Simulation summary

r2SCAN meta-GGA predicts that CsCl-type LiAg (Pm$\bar{3}$m) has a density of 6.12 g/cm³, an energy above competing phases of 8 meV/atom, a cohesive energy of 2.38 eV/atom and a states at Fermi level of 0.28 per eV per atom. Experiment gives LiAg (Pm-3m) a density of 5.99 g/cm³ (CsCl type).
r2SCAN meta-GGA gives NaAgSn2F10·2H2O (C2/m) a density of 2.98 g/cm³, an energy above competing phases of 47 meV/atom and a cohesive energy of 3.78 eV/atom.
r2SCAN+U predicts that Mn$_{8}$Sb$_{16}$O$_{33}$ (P1) has a density of 5.36 g/cm³ and an energy above competing phases of 27 meV/atom.
r2SCAN+rVV10 gives glassy GeSiTe (atomic ratio Ge:Si:Te = 10:37:53) (remark: a learned potential made the glass) a density of 4.36 g/cm³.
r2SCAN+rVV10 predicts that glassy Hf$_{18.5}$La$_{14.5}$Y$_{3.3}$O$_{63.7}$ (remark: a learned potential made the glass) has a density of 7.645 g/cm³, a Young's modulus of 104.542 GPa, a mean coordination of the cations of 6.464, a mean bond length of 2.282 Å and a formation energy of -3.768 eV/atom.
r2SCAN meta-GGA gives CoAl$_{5}$Te$_{3}$O$_{18}$ (P321) a density of 5.60 g/cm³, an energy above competing phases of 61 meV/atom and a cohesive energy of 5.11 eV/atom.
DFT (PBEsol) gives Sc$_{7}$O$_{2}$N$_{5}$ (C2/m) a density of 4.50 g/cm³, an energy above competing phases of -1 meV/atom and a states at Fermi level of 0.18 per eV per atom.
r2SCAN+rVV10 gives glassy GeSbSe (atomic ratio Ge:Sb:Se = 37:31:32) (remark: a learned potential made the glass) a density of 5.337 g/cm³, a Young's modulus of 36.263 GPa, a mean coordination of 3.117, a mean bond length of 2.604 Å and a formation energy of -0.020 eV/atom.
r2SCAN+rVV10 gives glassy GeS (atomic ratio Ge:S = 41:59) (remark: a learned potential made the glass) a density of 3.175 g/cm³, a Young's modulus of 24.322 GPa, a mean coordination of 2.783, a mean bond length of 2.282 Å and a formation energy of -0.237 eV/atom.
DFT (PBEsol) predicts that LiCuSnTe$_{3}$ (P2$_{1}$/m) has a density of 6.075 g/cm³, a mean distance to the nearest neighbour of 2.768 Å, a lattice constant a of 8.393 Å, a lattice constant b of 4.360 Å, a lattice constant c of 8.607 Å and a β of the conventional cell of 96.92 °.
r2SCAN meta-GGA gives Hf2ZrTa3Fe6 (Cmmm) a density of 12.20 g/cm³, a mean distance to the nearest neighbour of 2.660 Å, a lattice constant a of 4.379 Å, a lattice constant b of 13.14 Å, a lattice constant c of 6.271 Å and a mean distance from the Fe site to its 14 nearest neighbours of 2.872 Å.
r2SCAN meta-GGA gives V$_{8}$Co (I4/mmm) a density of 6.70 g/cm³.
r2SCAN meta-GGA gives rubidium metaphosphate (Cmcm) a density of 3.33 g/cm³, an energy above competing phases of 197 meV/atom and a cohesive energy of 4.78 eV/atom.
r2SCAN+rVV10 predicts that amorphous Sb22Ge12S53Se13 (remark: a learned potential made the glass) has a density of 3.703 g/cm³, a Young's modulus of 17.719 GPa, a mean coordination of 2.537, a mean bond length of 2.401 Å and a formation energy of -0.198 eV/atom.
r2SCAN meta-GGA gives Na$_{3}$YSi$_{6}$O$_{15}$ (C2/m) a density of 2.82 g/cm³, an energy above competing phases of -10 meV/atom and a cohesive energy of 6.10 eV/atom.
DFT (PBEsol) predicts that Ni$_{3}$Sn (P6$_{3}$/mmc) has a density of 9.86 g/cm³, an energy above competing phases of -26 meV/atom and a states at Fermi level of 0.52 per eV per atom.